First-principles data

Formula & Space group & Functional & Isochoric specific heat at 298 K [J/(g K)] \\
\hline
yttrium vanadium oxide YVO$_3$ & #15 & r2SCAN+U & 0.517 \\
ZnMoTeO$_6$ & #18 & r2SCAN+rVV10 & 0.445 \\
CuF3 & R-3c & r2SCAN & 0.673 \\
bismuth manganese vanadium oxide BiMnVO$_5$ & #2 & r2SCAN+U & 0.392 \\
Ba2ZnSbAs & P21/m & r2SCAN+rVV10 & 0.226 \\
Ag$_2$CdSiSeS$_3$ & #8 & r2SCAN & 0.341 \\
Ga$_4$AsP$_3$ & #215 & r2SCAN & 0.395 \\
Cd(H$_2$PO$_4$)$_2$·2H$_2$O & #14 & r2SCAN+rVV10 & 0.749 \\